S2 Zr1 (P63mc) | vdW-DF-C09 | volume of the unit cell (Z = 2) 130.7 Å³
Li3 Rh1 (Fm-3m) | r2SCAN | unit cell volume (Z = 4) 214.2 Å³ | volume per atom 13.39 Å³
O2 Pd1 Ra1 (Cmcm) | r2SCAN | cell volume (Z = 4) 324.3 Å³
monoclinic TlGaSe2 (C2/c) | r2SCAN+rVV10 | unit cell volume (Z = 16) 1773 Å³